Simulation summary

MgFeCl6 (R-3, no. 148), ferromagnetic
functional: r2SCAN
remark: doubtful: it includes the strain energy of another functional's geometry
ΔEf: -1.1 eV per atom

MgGa2Te2Se2 (P1, no. 1)
functional: r2SCAN+rVV10
ΔEf: -0.7 eV per atom